Computed values

Calculations on GeTi2O6 [C2] with PBE yield a unit cell volume of 325.3 Å³, a number of atoms in the cell of 18 and a volume per atom of 18.07 Å³.